Calculated properties

[r2SCAN meta-GGA] zinc hafnium nitride Zn8Hf12N9 [P-3, No. 147]: unit cell volume (29 atoms) = 397.3 Å³
[r2SCAN meta-GGA] tantalum antimonide TaSb2 [C2/m, No. 12]: unit cell volume = 272.9 Å³, number of formula units Z = 4